Calculated properties

Calculations on ThNF (space group R-3m) with r²SCAN+rVV10 yield a unit cell volume (hexagonal axes, Z = 6) of 279.9 Å³.
Calculations on TiPtSi (space group F-43m) with r²SCAN yield a unit cell volume (12 atoms) of 202.3 Å³ and a volume per atom of 16.86 Å³.
Calculations on ReSnTeS2Se (space group Cm) with r²SCAN+rVV10 yield a unit cell volume (Z = 4) of 567.9 Å³.
Calculations on NaCl-type GeSe with optB88-vdW yield a unit cell volume (8 atoms) of 187.8 Å³.
Calculations on Sr2NH (space group Fd-3m) with DFT-LDA yield a unit cell volume of 1182 Å³ and a number of formula units Z of 16.
With GGA-PBEsol, we obtain for Cs2MgPbS4 (space group I-42m) a unit cell volume of 469.5 Å³ and a number of atoms in the cell of 16.
Calculations on Sr5Mn5O13 (space group P4/m) with r²SCAN+rVV10 yield a unit cell volume of 277.4 Å³ and a number of formula units Z of 1.
With GGA-PBEsol, we obtain for CrCo7 (space group P4/mmm) (remark: doubtful) a unit cell volume of 82.69 Å³ and a number of atoms in the cell of 8.
Calculations on AgGaSeTe (space group P4/mmm) with PET-OMAD-S (machine-learned potential) yield a unit cell volume of 87.94 Å³ and a number of formula units Z of 1.
With r²SCAN, we obtain for Mo2Re2H3 (space group P-3m1) a unit cell volume of 65.73 Å³ and a number of atoms in the cell of 7.
With GGA-PBEsol, we obtain for InGa2P3 (space group Imm2) a unit cell volume (Z = 2) of 260.6 Å³ and a volume per atom of 21.72 Å³.
With PET-MAD-S 1.6+D3(BJ) (machine-learned potential), we obtain for Ag4HF3 (space group Pm-3m) a unit cell volume (Z = 1) of 112.0 Å³ and a volume per atom of 14.00 Å³.